DFT results

[HSE06 + SOC] Na₆Ge₂S₇ (#15), mobile holes (h⁺) (remark: The holes are so heavy that they may hop rather than move in bands, which the calculation assumes): Seebeck coefficient at 900 K (doping 1e+18 per cm³) = 819 μV/K, Seebeck coefficient at 900 K (doping 1e+19 per cm³) = 621 μV/K, Seebeck coefficient at 900 K (doping 1e+20 per cm³) = 422 μV/K, Seebeck coefficient at 900 K (doping 1e+21 per cm³) = 226 μV/K
[HSE06 + SOC] β-PbO (Pbcm), electrons: Seebeck coefficient at 900 K (doping 1e+18 per cm³) = -629 μV/K, Seebeck coefficient at 900 K (doping 1e+19 per cm³) = -431 μV/K, Seebeck coefficient at 900 K (doping 1e+20 per cm³) = -238 μV/K, Seebeck coefficient at 900 K (doping 1e+21 per cm³) = -81 μV/K
[r2SCAN + SOC] rhombohedral BiAgSe₂ (#166), electrons in the conduction band (remark: The undoped crystal's own electrons and holes change the coefficient by 10 μV/K or more up to 10¹⁸ per cm³ at 300 K, up to 10¹⁹ at 600 K and up to 10²⁰ at 900 K, and the second set's often at heavier doping and lower temperature too. Those values, of which some even have their sign reversed, hang on the gap, and on giving electrons and holes the same relaxation time. r2SCAN usually makes a gap too narrow. HSE06 gives these bands a gap of 0.38 eV): Seebeck coefficient at 900 K (doping 1e+18 per cm³) = 115 μV/K, Seebeck coefficient at 900 K (doping 1e+19 per cm³) = 73 μV/K, Seebeck coefficient at 900 K (doping 1e+20 per cm³) = -150 μV/K, Seebeck coefficient at 900 K (doping 1e+21 per cm³) = -115 μV/K
[HSE06 + SOC] Ca2BiSbO6 (R3), holes: Seebeck coefficient at 900 K (doping 1e+18 per cm³) = 783 μV/K, Seebeck coefficient at 900 K (doping 1e+19 per cm³) = 585 μV/K, Seebeck coefficient at 900 K (doping 1e+20 per cm³) = 386 μV/K, Seebeck coefficient at 900 K (doping 1e+21 per cm³) = 186 μV/K